DFT results

We ran r2SCAN meta-GGA on triclinic Ba₃CS (No. 2) (remark: the magnetic order is undecided) and found that its magnetic moment per atom is 0.0 μB/atom. When chalcopyrite CuAlSe2 (I-42d) is calculated with AFQMC on cohesion (against r2SCAN), the AFQMC correction to E_coh is 0.04 eV per atom. When tetragonal RbTl₂TaSe₄ (No. 121) is calculated with r2SCAN+rVV10, the Se 4p electron count per atom (filled states) is 4.6 and the centre of gravity of the occupied Se 4p states with respect to the top of the valence band is -1.59 eV. We ran r2SCAN+rVV10 on rhombohedral HgHfCl₆ (No. 148) and found that its in-plane electron effective mass m*_ab is 0.85 mₑ and its electron effective mass m_e* along the c direction is 0.74 mₑ. When monoclinic Ba₃ScGa₂O₈ (No. 12) is calculated with r2SCAN meta-GGA, the energy above the ground-state hull is 60 meV/atom, the energy of cohesion is 5.49 eV per atom and the calculated density is 5.54 g/cc. We ran r2SCAN meta-GGA on Pt in place of Ni at the interface of NiSi2(111) on Si(111), type A (0.49×10¹⁴ per cm²) (remark: an idealized interface; this method failed its lab check) and found that its segregation energy from bulk NiSi₂ is -0.24 eV and its electron Schottky barrier height shift, doped minus undoped is 0.00 eV. When trigonal YSi₃O₂ (No. 164) is calculated with r2SCAN meta-GGA, the shear elastic modulus is 65 GPa and the Young's modulus is 164 GPa. We ran r2SCAN+rVV10 on Zn₀.₄₃Sn₀.₄Hf₀.₁₇O₁.₅₇ glass (remark: a learned potential made the glass) and found that its harmonic lattice specific heat C_V at 500 K is 0.441 J/(g K) and its harmonic lattice specific heat C_V at 600 K is 0.455 J/(g K). We ran r2SCAN+rVV10 on CaCO3·6H2O (C2/c) and found that its heat of formation is -1.4 eV per atom. When tetragonal Rb₂MnHCl₆ (No. 139) is calculated with HSE06 hybrid DFT, the maximum absolute site-projected moment within Mn spheres is 3.73 μ_B. We ran r2SCAN meta-GGA on orthorhombic TiTa₃Ru₄ (No. 47) and found that its reflectance at 450 nm is 56 %, its reflectance at 550 nm is 51 %, its reflectance at 633 nm is 47 % and its reflectance at 650 nm is 46 %. We ran r2SCAN + spin-orbit coupling on electrons in CaCO3-IIIb (P-1) and found that its Seebeck coefficient S at room temperature and doping concentration 1e+18 cm⁻³ is -667 uV/K, its Seebeck coefficient S at room temperature and doping concentration 1e+19 cm⁻³ is -469 uV/K, its Seebeck coefficient S at room temperature and doping concentration 1e+20 cm⁻³ is -274 uV/K and its Seebeck coefficient S at room temperature and doping concentration 1e+21 cm⁻³ is -106 uV/K. We ran r2SCAN+U on triclinic Ba₄YFe₃O₁₂ (No. 2) and found that its yttrium electric field gradient (V_zz) is -6.17 ×10²¹ V/m² and its electric field gradient asymmetry η at the yttrium nucleus is 0.19. When NaTlZnCl4 (P21/m) is calculated with HSE06 hybrid DFT, the calculated band-gap energy is 5.2 eV. When tetragonal La₂Ir₃ZnGe₄ (No. 115) is calculated with r2SCAN meta-GGA, the worst-axis resistivity scaling figure of merit ρ_0 × λ is 47.2 ×10⁻¹⁶ Ω m². When tetragonal CrZnAl₂ (No. 123) is calculated with r2SCAN meta-GGA, the worst-axis resistivity scaling figure of merit ρ_0 × λ is 11.5 ×10⁻¹⁶ Ω m² and the transport spin polarisation is 3 %.